Calculated properties

## cobalt nickel silicide CoNiSi (Pnma)
r2SCAN, quasi-harmonic to first order, at constant pressure, with the electrons' part, if any results
constant-pressure heat capacity Cp at room temperature computed with the r2SCAN functional: 68.1 J/(mol K)